Simulation summary

According to HSE06, Nb2Co in I4/mcm has a lowest optical phonon at the zone centre (negative if imaginary) of 134.9 cm⁻¹.
At the HISS level, PdAu2Zn2 in R-3m shows a volume of 16 Å³/atom.
According to r2SCAN, SrCa4P8 in C2/m has a mean phonon frequency (Sr) of 120 cm-1, a mean phonon frequency (Ca) of 172 cm-1 and a mean phonon frequency (P) of 272 cm-1.
At the r2SCAN level, Mg2Pd9Sb in P4/mmm shows an absorption of a small sphere in water (400 to 700 nm) of 15 μm²/μm³ and an absorption of a small sphere in water (700 to 1350 nm) of 4.2 μm²/μm³.
According to r2SCAN, Pd12CuIn3 in P4/mmm has a colour CIELAB (L*) of 82, a colour CIELAB (a*) of 0.00, a colour CIELAB (b*) of 3 and a colour CIELAB (C*) of 3.
At the r2SCAN+D3(BJ) level, Bi4Se7S in Cm (-1.6% uniaxial strain along [010]) shows a volume of 27 Å³/atom.
At the r2SCAN level, Tl3AsO4 in P63 shows an energy above hull of 0.0 meV/atom, a cohesive energy of 3.75 eV/atom, a density of 7.26 g/cm³ and a formation energy with spin-orbit coupling of -1.129 eV/atom.
At the HSE06 with r2SCAN's spin-orbit shift level, CF on HfNCl shows a computed lower sheet's gap of 3.37 eV and a computed upper sheet's gap of 4.91 eV.
At the r2SCAN+rVV10 level, C22H30O4S2Si2 in P-1 shows an electron effective mass of 10.00 m_e.
At the r2SCAN level, Mg9In2Ga in P4/mmm shows a shear modulus of 23.7 GPa, a Young's modulus of 60.5 GPa, a Poisson ratio of 0.28, a density of 3.34 g/cm³, a hydrostatic bulk modulus of 45.6 GPa and a universal anisotropy index of 0.12.
At the r2SCAN level, Y3ZrAl8 in P3m1 shows a states at the Fermi level per eV per atom of its element (Y 4d) of 0.79, a states at the Fermi level per eV per atom of its element (Zr 4d) of 1.18 and a states at the Fermi level per eV per atom of its element (Al 3p) of 0.18.
According to r2SCAN+rVV10, C16H8N4O4 in P-1 has a mean Bader basin volume (C) of 8.5 Å³, a mean Bader basin volume (H) of 4.6 Å³, a mean Bader basin volume (O) of 16.5 Å³ and a mean Bader basin volume (N) of 14.6 Å³.